Computed values

compound  space group  method  d_max from Ag to its first coordination shell [Å]
orthorhombic Ag₄Co  Ibam  DFT-PBEsol  3.290